First-principles data

Formula  Symmetry  Functional  Remark  Result
ZnBeGe2N4  P-4m2, tetragonal  r²SCANh  -  unit cell volume (8 atoms) 81.12 Å³; volume per atom 10.14 Å³
CdP2H  C2/c, monoclinic  r2SCAN meta-GGA  -  volume of the unit cell (Z = 8) 571.2 Å³
LaIO4  C2221, orthorhombic  r²SCAN+rVV10  -  unit cell volume (Z = 4) 379.7 Å³
Ru2Be2Ga  I4/mmm, tetragonal  r2SCAN meta-GGA  -  volume of the conventional unit cell 113.9 Å³; number of atoms in the cell 10
Sr2ZrMoO6  P4/mmm, tetragonal  GGA-PBEsol  -  volume of the unit cell (10 atoms) 131.7 Å³
RbN3  R-3m  r²SCAN+rVV10  -  cell volume V (hexagonal axes, 12 atoms) 274.2 Å³; volume per atom 22.85 Å³
Y4AgHg3  I4/mmm  GGA-PBEsol  -  cell volume 387.7 Å³; number of atoms in the cell 16
simple cubic Sn  -  r²SCAN+rVV10  -  unit cell volume 28.06 Å³; number of atoms in the cell 1
GeSi15C16  P3m1, trigonal  r²SCAN+rVV10  -  volume of the conventional unit cell (32 atoms) 332.8 Å³
MoNi  P21/m, monoclinic  mBEEF  -  conventional cell volume (Z = 2) 50.77 Å³
Li2BaSiO4  I-42m, tetragonal  r²SCAN+rVV10  -  volume of the conventional unit cell (16 atoms) 195.4 Å³
CuSO4  I-4, tetragonal  vdW-DF-cx+U  -  conventional cell volume (Z = 2) 151.1 Å³
N2S3O2  C2/c, monoclinic  PET-OMat-S+D3(BJ) (machine-learned potential)  doubtful: it relaxed to a cell whose proportions differ from the given one's by over 8%  unit cell volume (28 atoms) 471.4 Å³
GeSi5N8  Pm, monoclinic  SevenNet-l3i5 (machine-learned potential)  -  unit cell volume 153.1 Å³; number of atoms in the cell 14
Mg3Hf2Ru  P4/mmm, tetragonal  TM  -  volume of the unit cell (6 atoms) 119.3 Å³
In3GaPAs3  Pmm2  DFT-LDA  -  unit cell volume (8 atoms) 203.8 Å³
InAl3Sb4  Cm  r2SCAN meta-GGA  -  unit cell volume 492.5 Å³; number of atoms in the cell 16
Dy3ReO7  C2221, orthorhombic  r2SCAN meta-GGA  -  cell volume V (44 atoms) 577.3 Å³
VP4O12  P21, monoclinic  r²SCAN+U  -  unit cell volume (Z = 2) 492.7 Å³
Ti2InP  P63/mmc, hexagonal  MACE-MPA-0 (machine-learned potential)  -  cell volume (Z = 2) 145.0 Å³
Co2AgCu3  Pm, monoclinic  RPBE  -  unit-cell volume 79.06 Å³; number of formula units Z 1
La2SbO2  I4/mmm, tetragonal  GGA-PBEsol  -  cell volume 222.2 Å³; number of formula units Z 2
AgIn2SbTe2  I-4m2  r²SCAN+rVV10  -  unit-cell volume 406.6 Å³; number of formula units Z 2
Y3Au2Zn9  Immm  r2SCAN meta-GGA  -  unit cell volume (Z = 2) 497.8 Å³